With AM05, we obtain for PbS2Ta in P6_3/mmc a unit cell volume of 170.9 Å³ and a number of atoms in the cell of 8. With PET-OMAD-S (machine-learned potential), we obtain for MoSi2-type Au2Al in I4/mmm a unit cell volume (Z = 2) of 96.57 Å³ and a volume per atom of 16.09 Å³. Calculations on Se2TeTi3 in C2/m with rev-vdW-DF2 (remark: doubtful: it relaxed to a cell whose proportions differ from the given one's by over 8%) yield a unit cell volume (Z = 4) of 477.5 Å³. With SCAN, we obtain for Ca3SbBr3 in Pm-3m a unit cell volume (7 atoms) of 226.3 Å³. Calculations on zincblende BeTe with AM05 yield a unit cell volume (Z = 4) of 177.8 Å³ and a volume per atom of 22.22 Å³. With GGA-PBEsol, we obtain for TaW2 in C2/m a unit cell volume (Z = 4) of 195.0 Å³. With GFN1-xTB (tight binding), we obtain for AsB6N3P2 in Cm a unit cell volume of 216.4 Å³, a number of atoms in the cell of 24 and a volume per atom of 9.015 Å³. Calculations on Cd2KRbSb2 in P-3m1 with GGA-PBEsol yield a unit cell volume of 209.7 Å³ and a number of formula units Z of 1. With r2SCAN+rVV10, we obtain for Cu2PtGa in P4/mmm a unit cell volume (4 atoms) of 51.92 Å³. With PET-OMAD-S (machine-learned potential), we obtain for Pb4GeS3Se2 in I4mm a unit cell volume (Z = 2) of 514.8 Å³ and a volume per atom of 25.74 Å³. Calculations on S2Se2TiW in P-6m2 with BEEF-vdW yield a unit cell volume of 129.5 Å³ and a number of formula units Z of 1. With GGA-PBEsol, we obtain for Ta3W4 in C2/m a unit cell volume of 229.4 Å³ and a number of atoms in the cell of 14. With PBE+U, we obtain for Cr4Ga2Gd in P4_2/mnm a unit cell volume (Z = 2) of 225.8 Å³. Calculations on BaSrZr2O6 in Amm2 with GGA-PBEsol yield a unit cell volume of 287.8 Å³ and a number of formula units Z of 2. With HSE, we obtain for Ca2In2N4Sr in C2/m a unit cell volume (Z = 4) of 610.6 Å³. Calculations on Pb3Zr5 in P6_3/mcm with vdW-DF2 yield a unit cell volume (Z = 2) of 408.6 Å³ and a volume per atom of 25.54 Å³. With r²SCAN, we obtain for CdHg3Se3Te in R3m a unit cell volume (hexagonal axes) of 740.4 Å³ and a number of atoms in the cell of 24. With r²SCAN, we obtain for Al2PSb in I-42d a unit cell volume of 826.5 Å³ and a number of formula units Z of 8. Calculations on Lu2NiSi3 in P-6m2 with PET-OMat-S (machine-learned potential) yield a unit cell volume of 104.9 Å³ and a number of formula units Z of 1. With r2SCAN+D3(BJ), we obtain for monoclinic 1T'-Te2W a unit cell volume (12 atoms) of 313.0 Å³. With r²SCAN, we obtain for O6PdSr2Ti in Fm-3m a unit cell volume (Z = 4) of 479.6 Å³ and a volume per atom of 11.99 Å³. With GGA-PBE, we obtain for AsMoP2TaW in Cm a unit cell volume (24 atoms) of 375.1 Å³ and a volume per atom of 15.63 Å³. Calculations on cubic O2Sn in Pa-3 with CHGNet 0.3.0 (machine-learned potential) yield a unit cell volume (Z = 4) of 138.5 Å³. Calculations on CaMg5N6O2Ta2 in Pc with r²SCAN yield a unit cell volume (32 atoms) of 339.2 Å³. Calculations on Rh2Sn3Si in Fmm2 with GGA-PBEsol yield a unit cell volume of 433.0 Å³ and a number of atoms in the cell of 24. Calculations on CuPt-ordered GaAlAs2 in R3m with PET-OMAD-S (machine-learned potential) yield a unit cell volume (hexagonal axes, 12 atoms) of 280.2 Å³. Calculations on Ge2NiRu2Si in P3m1 with PET-OMAD-S (machine-learned potential) yield a unit cell volume of 76.94 Å³, a number of formula units Z of 1 and a volume per atom of 12.82 Å³. With GGA-PBEsol, we obtain for CsNbO4Rb2 in I-42m a unit cell volume of 390.7 Å³ and a number of atoms in the cell of 16. Calculations on Ga3Ni3Zn in Ia-3d with r²SCAN yield a unit cell volume (Z = 16) of 1452 Å³. With GGA-PBEsol, we obtain for Ru2Co8In5Ga in I4/mmm a unit cell volume of 436.2 Å³ and a number of atoms in the cell of 32. Calculations on As2BIn3P2 in Cm with GFN1-xTB (tight binding) yield a unit cell volume (Z = 2) of 364.9 Å³. With mBEEF, we obtain for LuRu3B in Pm-3m a unit cell volume of 70.73 Å³, a number of atoms in the cell of 5 and a volume per atom of 14.15 Å³.